Q: What does r2SCAN give for Bi4 Ge3 O12 [No. 220]?
A: The mean Bader atomic volume of bismuth is 20.1 Å3, the mean Bader atomic volume of germanium is 8.0 Å3 and the mean Bader atomic volume of oxygen is 15.6 Å3.